* C8H2I3NO4Pb in P3_1: r2SCAN+rVV10 bulk over shear modulus 2.17, longitudinal sound speed 3.12 km/s, transverse sound speed 1.66 km/s, mean sound speed 1.86 km/s, Debye temperature 220 K, minimum lattice thermal conductivity 0.56 W/(m K)
* arsenopyrite-type FeAsSe: r2SCAN bulk over shear modulus 1.22, longitudinal sound speed 6.21 km/s, transverse sound speed 3.89 km/s, mean sound speed 4.28 km/s, Debye temperature 509 K, minimum lattice thermal conductivity 1.2 W/(m K)
* As1 Mg1 Pd3 in C2/m: r2SCAN (remark: metallic, and in good metals electrons carry most of the heat) bulk over shear modulus 3.09, longitudinal sound speed 4.45 km/s, transverse sound speed 2.12 km/s, mean sound speed 2.38 km/s, Debye temperature 284 K, minimum lattice thermal conductivity 0.77 W/(m K)
* vacancy-ordered double perovskite cesium hexabromoplatinate: r2SCAN+rVV10 bulk over shear modulus 1.75, longitudinal sound speed 2.28 km/s, transverse sound speed 1.30 km/s, mean sound speed 1.45 km/s, Debye temperature 134 K, minimum lattice thermal conductivity 0.26 W/(m K)